Simulation summary

TiVB2 (space group Pmc21) by r2SCAN → longest distance from B to its first shell of neighbours 1.785 Å